Computed values

aluminum orthoarsenate [I$\bar{4}$], evaluated at temperature T = 300 K
functional: r2SCAN meta-GGA
isochoric heat capacity Cv: 1.70 MJ/(m³ K)

lithium copper pyrophosphate [C2/c], evaluated at temperature T = 300 K
functional: r2SCAN meta-GGA
isochoric heat capacity Cv: 2.19 MJ/(m³ K)

dilithium tartrate [Cc], evaluated at temperature T = 300 K
functional: r2SCAN+rVV10
isochoric heat capacity Cv: 2.14 MJ/(m³ K)